[optB86b-vdW] Ba3Sr3Pb2SbGe3 [C2]: density of states within about 0.4 eV of the Fermi level = 0.553 states/eV per atom
[r2SCAN+D3(BJ)] Hf₃S₂SeTe₃ [Cm, monoclinic], substitutional Bi impurity at the Hf site (next to 2 S, 1 Se and 3 Te), 1 out of 9: density of states within about 0.4 eV of the Fermi level = 0.190 states/eV per atom
[PBEsol] ScMnGe [P-62m]: density of states within about 0.4 eV of the Fermi level = 0.633 states/eV per atom, spin polarisation near the Fermi level = -24.32 %, largest spin moment on one atom = 2.221 μB
[LDA] Co₆Pd₂Sn₃Sb [Pmm2, orthorhombic]: density of states within about 0.4 eV of the Fermi level = 1.334 states/eV per atom, spin polarisation near the Fermi level = -43.52 %, largest spin moment on one atom = 0.798 μB
[r²SCAN] ZnPbSe2 [P4/mmm]: density of states within about 0.4 eV of the Fermi level = 0.200 states/eV per atom, energy of mixing from PbSe and ZnSe in the Fm-3m structure = 182.5 meV/atom
[PBEsol] CaNi₂O₃ [Immm, orthorhombic]: density of states within about 0.4 eV of the Fermi level = 0.455 states/eV per atom, spin polarisation near the Fermi level = -4.10 %, largest spin moment on one atom = 1.407 μB
[BEEF-vdW] LuPdSn [P31m, trigonal], substitutional Hf impurity at the Lu site, 1 out of 9: density of states within about 0.4 eV of the Fermi level = 0.379 states/eV per atom
[WC] HfZrTa₂V₄Ge₄ [I4mm, tetragonal]: density of states within about 0.4 eV of the Fermi level = 0.505 states/eV per atom
[PBEsol] Hf₃Zr₃AuSn [R3, rhombohedral]: density of states within about 0.4 eV of the Fermi level = 0.808 states/eV per atom, shear modulus (Hill average) = 68.34 GPa, Young's modulus (Hill average) = 173.3 GPa, highest zone-centre vibration of the computed cell = 245.9 cm⁻¹, energy of mixing from Zr6AuSn and Hf6AuSn in the Pm-3 structure = 3.052 meV/atom, Poisson's ratio (Hill average) = 0.268
[HSE06] CaLa₅S₈ [I4̄, tetragonal], substitutional Zr impurity at the La site (site 1 of 2), 1 out of 10: density of states within about 0.4 eV of the Fermi level = 0.166 states/eV per atom
[PBEsol] Sc₃PdO [Cmcm, orthorhombic], substitutional S impurity at the O site, 1 out of 6: density of states within about 0.4 eV of the Fermi level = 0.828 states/eV per atom
[r2SCAN+SOC] ordered Hf₂Se₀.₅S₀.₅ [P6̄m2, hexagonal], substitutional N impurity at the S site, 1 out of 4: density of states within about 0.4 eV of the Fermi level = 0.351 states/eV per atom
[PBEsol] Pt₂Te [P6₃/mmc, hexagonal], substitutional P impurity at the Te site, 1 out of 8: density of states within about 0.4 eV of the Fermi level = 0.434 states/eV per atom
[HSE06] TaNbRu₂Co₂Al₂ [P4̄m2, tetragonal], (1,1) superlattice: density of states within about 0.4 eV of the Fermi level = 0.246 states/eV per atom, spin polarisation near the Fermi level = 99.07 %, largest spin moment on one atom = 1.489 μB
[r²SCAN] Cu₆Hf₂TaAs₆ [P3̄1m, trigonal]: density of states within about 0.4 eV of the Fermi level = 0.334 states/eV per atom
[LDA] TaNbMo₂S₈ [Pmm2, orthorhombic], substitutional Fe impurity at the Nb site, 1 out of 4: density of states within about 0.4 eV of the Fermi level = 0.256 states/eV per atom